Calculated properties

- SiGe (#1): r²SCAN cell volume 156.0 Å³, number of formula units Z 4, volume per atom 19.50 Å³
- RhCuAl2 (Fm-3m): r²SCAN unit cell volume 210.4 Å³, number of formula units Z 4, volume per atom 13.15 Å³
- TaZr2TiN2 (Amm2): r²SCAN unit-cell volume 173.7 Å³, number of atoms in the cell 12, volume per atom 14.48 Å³
- Cs₂La₃BiTe₄ (#71): r²SCAN+rVV10 unit cell volume 828.6 Å³, number of atoms in the cell 20, volume per atom 41.43 Å³
- MnFeO₂ (#141): MACE-MPA-0 (machine-learned potential) (remark: doubtful: it relaxed to a cell whose proportions differ from the given one's by over 8%) unit cell volume (16 atoms) 183.2 Å³
- KNbMoO₆ (#1): r²SCAN unit cell volume (36 atoms) 570.2 Å³
- (PCl4)(ICl2) (P-421m): r²SCAN+rVV10 unit cell volume (Z = 2) 480.5 Å³
- ordered Zn₀.₂₅Cd₀.₇₅Se (#215): PBE+D3 unit-cell volume (8 atoms) 216.6 Å³
- Ca₂RhZn₃ (#166): r²SCAN+rVV10 volume of the conventional unit cell (hexagonal axes, 18 atoms) 329.6 Å³
- NbPd2 (Immm): r²SCAN cell volume 93.48 Å³, number of atoms in the cell 6, volume per atom 15.58 Å³
- Mn₂RuGa₃ (#123): GGA-PBEsol (remark: doubtful: it relaxed to a cell whose proportions differ from the given one's by over 8%) conventional cell volume 76.95 Å³, number of atoms in the cell 6
- TaWGe2Si2 (P4/mmm): r²SCAN unit cell volume 88.22 Å³, number of formula units Z 1
- cesium hexachloropalladate (#225): PET-MAD-S 1.6+D3(BJ) (machine-learned potential) unit-cell volume (Z = 4) 1051 Å³, volume per atom 29.20 Å³
- Mg₃Y₂CuAu (#38): PET-OMat-S (machine-learned potential) unit cell volume 328.3 Å³, number of formula units Z 2
- TiNi4Sn3 (I4/mmm): r²SCAN cell volume V 239.7 Å³, number of formula units Z 2, volume per atom 14.98 Å³
- Pb₃Zn₂S₂Te₃ (#44): AM05 volume of the unit cell (Z = 2) 670.8 Å³